Crystal	Symmetry	Method	Remark	Result
Zr₂O	Pnnm, no. 58	HSE06	-	conventional cell volume 94.31 Å³; number of atoms in the cell 6
C₁₀H₈P₃O₆V	C2, no. 5	r²SCAN+D3(BJ)-ATM	-	conventional cell volume (Z = 2) 658.4 Å³
Mn2Fe2In3Ga	Fmmm	PBEsol	not the ground state	conventional cell volume (32 atoms) 488.4 Å³
C₁₂H₁₈Al₂Cl₆S₂	C2/c, no. 15	r²SCAN+rVV10	-	conventional cell volume (160 atoms) 2058 Å³; volume per atom 12.86 Å³
Mn2Rh3Si	Cmmm	MACE-MPA-0 (machine-learned potential)	-	conventional cell volume (Z = 4) 330.8 Å³; volume per atom 13.78 Å³
NiSiTe	R3̄m, no. 166	r²SCAN	-	conventional cell volume (hexagonal axes) 336.8 Å³; number of formula units Z 6
BaAlInPo₄	I222, no. 23	PET-MAD-S 1.6 (machine-learned potential)	-	conventional cell volume 553.7 Å³; number of atoms in the cell 14
MgMo₄B₄	Pmmn, no. 59	r²SCAN+rVV10	-	conventional cell volume 202.9 Å³; number of atoms in the cell 18
ZrMnPt₂	Fm3̄m, no. 225	r²SCAN	-	conventional cell volume 272.8 Å³; number of formula units Z 4
Ga₅N₂As₃	C2, no. 5	PBEsol	-	conventional cell volume 345.4 Å³; number of formula units Z 2
Sn₂SiO₆	P4₂/mnm, no. 136	PBE	-	conventional cell volume 196.6 Å³; number of atoms in the cell 18
In5Sb4Te	I-4	r²SCAN+rVV10	-	conventional cell volume 724.2 Å³; number of atoms in the cell 20
rubidium hexafluoroscandate (Rb₃ScF₆)	Fm3̄m, no. 225	LDA	-	conventional cell volume (Z = 4) 733.6 Å³
AgGa	Pm3̄m, no. 221	rSCAN	-	conventional cell volume (Z = 1) 34.49 Å³; volume per atom 17.24 Å³
CdHgZn2S4	Cm	r²SCAN	-	conventional cell volume (16 atoms) 359.5 Å³
Li₄In₂GaSb	R3̄m, no. 166	PBEsol	-	conventional cell volume (hexagonal axes) 442.0 Å³; number of atoms in the cell 24